Calculated properties

Within r²SCAN+rVV10 shifted to the HSE06 gap, C<sub>13</sub>H<sub>12</sub>BF<sub>2</sub>N<sub>3</sub> [P-1, #2] is found to have a calculated onset–gap separation (E<sub>onset</sub> − E<sub>gap</sub>) of 0.12 eV, an absorption threshold for vertical transitions at α = 10 μm⁻¹ of 2.75 eV, a direct absorption coefficient at 589 nm of 0.00 per μm and an ideal solar conversion efficiency of a 0.5 micron thick PV cell without phonon-assisted absorption of 7.4 %. Within r²SCAN+rVV10 shifted to the HSE06 gap, Cs<sub>3</sub>Ge<sub>2</sub>Br<sub>4</sub>Cl<sub>3</sub> [Imm2, #44] is found to have a calculated onset–gap separation (E<sub>onset</sub> − E<sub>gap</sub>) of 0.00 eV, an absorption threshold for vertical transitions at α = 10 μm⁻¹ of 2.57 eV, a direct absorption coefficient at 589 nm of 6.1 per μm and an ideal solar conversion efficiency of a 0.5 micron thick PV cell without phonon-assisted absorption of 28.0 %. rubidium ytterbium magnesium antimonide (Rb<sub>2</sub>YbMgSb<sub>2</sub>) [P-4m2, #115] was studied in r²SCAN+rVV10 shifted to the HSE06 gap, where its calculated onset–gap separation (E<sub>onset</sub> − E<sub>gap</sub>) equals 0.18 eV, its absorption threshold for vertical transitions at α = 10 μm⁻¹ equals 2.03 eV, its direct absorption coefficient at 589 nm equals 11 per μm and its ideal solar conversion efficiency of a 0.5 micron thick PV cell without phonon-assisted absorption equals 26.2 %. Bi2MgS4 [R-3m] was studied in r²SCAN shifted to the HSE06 gap + SOC, where its calculated onset–gap separation (E<sub>onset</sub> − E<sub>gap</sub>) equals 0.12 eV, its absorption threshold for vertical transitions at α = 10 μm⁻¹ equals 2.02 eV, its direct absorption coefficient at 589 nm equals 12 per μm and its ideal solar conversion efficiency of a 0.5 micron thick PV cell without phonon-assisted absorption equals 28.8 %. sodium thallium cobalt fluoride (Na<sub>3</sub>Tl<sub>3</sub>CoF<sub>8</sub>) [R-3m, #166] was studied in r²SCAN+U shifted to the HSE06 gap, where its calculated onset–gap separation (E<sub>onset</sub> − E<sub>gap</sub>) equals 0.75 eV, its absorption threshold for vertical transitions at α = 10 μm⁻¹ equals 3.66 eV, its direct absorption coefficient at 589 nm equals 0.00 per μm and its ideal solar conversion efficiency of a 0.5 micron thick PV cell without phonon-assisted absorption equals 4.1 %. KLiTiS3 [C2/c] was studied in r²SCAN shifted to the HSE06 gap, where its calculated onset–gap separation (E<sub>onset</sub> − E<sub>gap</sub>) equals 0.02 eV, its absorption threshold for vertical transitions at α = 10 μm⁻¹ equals 2.60 eV, its direct absorption coefficient at 589 nm equals 2.2 per μm and its ideal solar conversion efficiency of a 0.5 micron thick PV cell without phonon-assisted absorption equals 21.2 %. Within r²SCAN shifted to the HSE06 gap, Cu2Nb8O21 [C2/m] is found to have a calculated onset–gap separation (E<sub>onset</sub> − E<sub>gap</sub>) of 0.06 eV, an absorption threshold for vertical transitions at α = 10 μm⁻¹ of 2.27 eV, a direct absorption coefficient at 589 nm of 0.00 per μm and an ideal solar conversion efficiency of a 0.5 micron thick PV cell without phonon-assisted absorption of 18.6 %. K<sub>5</sub>OBrCl<sub>2</sub> [Immm, #71] was studied in r²SCAN+rVV10 shifted to the HSE06 gap, where its calculated onset–gap separation (E<sub>onset</sub> − E<sub>gap</sub>) equals 0.68 eV, its absorption threshold for vertical transitions at α = 10 μm⁻¹ equals 6.31 eV, its direct absorption coefficient at 589 nm equals 0.00 per μm and its ideal solar conversion efficiency of a 0.5 micron thick PV cell without phonon-assisted absorption equals 4.7 %. V9S8 [P1] was studied in r²SCAN shifted to the HSE06 gap, where its calculated onset–gap separation (E<sub>onset</sub> − E<sub>gap</sub>) equals 0.05 eV, its absorption threshold for vertical transitions at α = 10 μm⁻¹ equals 0.87 eV, its direct absorption coefficient at 589 nm equals 43 per μm and its ideal solar conversion efficiency of a 0.5 micron thick PV cell without phonon-assisted absorption equals 23.3 %. potassium thallium tungsten fluoride (KTlWF<sub>6</sub>) [P-31c, #163] was studied in r²SCAN+U shifted to the HSE06 gap, where its calculated onset–gap separation (E<sub>onset</sub> − E<sub>gap</sub>) equals 1.27 eV, its absorption threshold for vertical transitions at α = 10 μm⁻¹ equals 5.79 eV, its direct absorption coefficient at 589 nm equals 0.19 per μm and its ideal solar conversion efficiency of a 0.5 micron thick PV cell without phonon-assisted absorption equals 2.6 %. Within r²SCAN+rVV10 shifted to the HSE06 gap, Nd3CuGeSe7 [P63] (remark: 4f levels left out) is found to have a calculated onset–gap separation (E<sub>onset</sub> − E<sub>gap</sub>) of 0.32 eV, an absorption threshold for vertical transitions at α = 10 μm⁻¹ of 2.92 eV, a direct absorption coefficient at 589 nm of 0.00 per μm and an ideal solar conversion efficiency of a 0.5 micron thick PV cell without phonon-assisted absorption of 12.0 %. Sn<sub>3</sub>Se<sub>2</sub>S<sub>2</sub> [C2/m, #12] was studied in r²SCAN+rVV10 shifted to the HSE06 gap, where its calculated onset–gap separation (E<sub>onset</sub> − E<sub>gap</sub>) equals 0.60 eV, its absorption threshold for vertical transitions at α = 10 μm⁻¹ equals 2.62 eV, its direct absorption coefficient at 589 nm equals 5.1 per μm and its ideal solar conversion efficiency of a 0.5 micron thick PV cell without phonon-assisted absorption equals 16.5 %.